crystal	symmetry	method	remark	result
cubic InTe₃	Im-3m, No. 229	r2SCAN+rVV10	-	magnetic moment 0.00 μB/formula unit
cubic ThUAl₄	F-43m, No. 216	DFT (PBE)	-	net magnetic moment 0.00 μB per formula unit
Nb5InC2	Immm	r2SCAN meta-GGA	-	net magnetic moment 0.00 μB/formula unit
Rb4Cu2Sb3Te8	P-3m1	r2SCAN meta-GGA	-	total spin moment 0.00 μB per formula unit
triclinic AgHg₃Cl₈	P-1, No. 2	r2SCAN+rVV10	-	total spin moment 0.00 μB/formula unit
NaSrTa2O6F	Imma	r2SCAN meta-GGA	-	total spin moment 0.00 μB per formula unit
MnPt2Se6	P-31m	r2SCAN meta-GGA	-	net moment per formula unit 0.00 μB
hexagonal V₃Os₅Si	P-6, No. 174	r2SCAN meta-GGA	-	net moment per formula unit 0.76 μB
La2Pt3Sn5	Cmc21	r2SCAN meta-GGA	-	net magnetic moment 0.00 μB/formula unit
NaLiMn2O4	P2	HSEsol	-	net moment 0.00 μB per formula unit
Ag3ZnO2	P31m	r2SCAN meta-GGA	-	magnetic moment per formula unit 0.00 μB
rhombohedral HgGa₄P₄Se	R3m, No. 160	r2SCAN meta-GGA	-	net magnetic moment 0.00 μB/formula unit
CsK2Pd4Sn2	Fmm2	r2SCAN+rVV10	the magnetic order is undecided	magnetic moment 0.65 μB per formula unit
orthorhombic Cs₂AgVS₄	Fddd, No. 70	DFT (PBE)	-	total magnetic moment 0.00 μB per formula unit
tetragonal Pd₂PtIn	I4/mmm, No. 139	r2SCAN meta-GGA	-	total spin moment 0.00 μB per formula unit
Li2Pt3Ge	R-3m	r2SCAN meta-GGA	-	net magnetic moment 0.00 μB/formula unit